{"compound": "Cs2HPO4·2H2O", "space_group": "P2_1/c, #14", "method": "r2SCAN meta-GGA", "isochoric specific heat at 298 K [J/(g K)]": 0.499}
{"compound": "Cs3Pb2(CO3)3I", "space_group": "C2/m", "method": "r2SCAN meta-GGA", "isochoric specific heat at 298 K [J/(g K)]": 0.288}
{"compound": "ZnNi2F6", "space_group": "P4_2/mnm, #136", "method": "r2SCAN+U", "isochoric specific heat at 298 K [J/(g K)]": 0.639}
{"compound": "CaHPO4·2H2O", "space_group": "Cc", "method": "r2SCAN+rVV10", "isochoric specific heat at 298 K [J/(g K)]": 1.00}
{"compound": "Ag2CuTaTe4", "space_group": "P-42m", "method": "r2SCAN+rVV10", "isochoric specific heat at 298 K [J/(g K)]": 0.199}